First-principles data

| compound | symmetry | method | computed VBM–CBM gap [eV] |
|---|---|---|---|
| LiPoO2Br | P2_1/m, No. 11 | r²SCAN+rVV10 | 3.7 |